DFT results

PBE run on Ce1 Co1 Ga1 [P-62m] finished: conventional cell volume (Z = 3) = 160.9 Å³
r2SCAN run on As1 Cu4 Ge3 La2 [P4mm] finished: unit-cell volume (10 atoms) = 181.4 Å³, volume per atom = 18.14 Å³
Stillinger-Weber (force field) run on Cd2 Hg1 S3 [Imm2] finished: unit cell volume = 299.2 Å³, number of formula units Z = 2, volume per atom = 24.93 Å³
r2SCAN+U run on olivine FePO4 [Pnma] finished: volume of the conventional unit cell (24 atoms) = 275.5 Å³
r2SCAN+rVV10 run on N1 O4 Zr1 [P2_1] finished: unit cell volume (48 atoms) = 583.2 Å³
r2SCAN+SOC run on Al2 La1 Y4 [R-3m] finished: cell volume V (hexagonal axes) = 597.5 Å³, number of atoms in the cell = 21
MACE-MPA-0 (machine-learned potential) run on Ga1 In3 N3 Sb1 [Amm2] finished: volume of the conventional unit cell (Z = 2) = 303.1 Å³, volume per atom = 18.94 Å³
PBEsol run on As4 Ga1 In3 [Amm2] finished: volume of the conventional unit cell (16 atoms) = 452.5 Å³
LDA run on Sn2BiTaO6 [Pmm2] finished: unit cell volume = 157.7 Å³, number of atoms in the cell = 10, volume per atom = 15.77 Å³
r2SCAN run on Ca2 Cu3 [P-3m1] finished: unit cell volume (Z = 1) = 118.4 Å³
r2SCAN+rVV10 run on Au2 S2 Si1 Te1 [Fmmm] finished: unit cell volume = 1500 Å³, number of formula units Z = 8, volume per atom = 31.25 Å³
r2SCAN run on CsCl-type MgO finished: volume of the unit cell = 18.06 Å³, number of formula units Z = 1, volume per atom = 9.030 Å³
r2SCAN+rVV10 run on Cs2NaGaP2 [Ibam] finished: cell volume V = 686.2 Å³, number of formula units Z = 4
HSE06 run on Be16 Sn1 Te32 Zn15 [I-4m2] finished: unit cell volume = 3320 Å³, number of atoms in the cell = 128
HSE06 run on GeSi3 [Pmmn] finished: conventional cell volume = 165.8 Å³, number of atoms in the cell = 8, volume per atom = 20.73 Å³
HSE06+D3 run on Sb2OSeS [C2/m] finished: volume of the unit cell = 424.2 Å³, number of atoms in the cell = 20, volume per atom = 21.21 Å³
MS1 run on Au3 Na1 Te4 Zr1 [P-43m] finished: unit-cell volume = 272.8 Å³, number of atoms in the cell = 9, volume per atom = 30.31 Å³
PBE run on rock-salt VN [Fm-3m] finished: unit cell volume (Z = 4) = 69.85 Å³, volume per atom = 8.731 Å³
r2SCAN+rVV10 run on NbS2 [R-3m] finished: volume of the conventional unit cell (hexagonal axes, Z = 6) = 355.1 Å³, volume per atom = 19.73 Å³
r2SCAN run on C2 Hf3 Si1 [P6_3/mmc] finished: volume of the unit cell (Z = 2) = 174.1 Å³
MS2 run on B2 RhAl [Pm-3m] finished: unit cell volume (Z = 1) = 26.27 Å³
MS2 run on TiOBr [Pmmn] finished: unit cell volume = 119.3 Å³, number of atoms in the cell = 6
PBEsol run on Cd1 Co1 Te2 [R3m] (remark: not the ground state) finished: unit cell volume (hexagonal axes) = 335.9 Å³, number of atoms in the cell = 12
optPBE-vdW run on Hf1 Mo1 [Cmme] finished: volume of the conventional unit cell = 150.4 Å³, number of formula units Z = 4, volume per atom = 18.80 Å³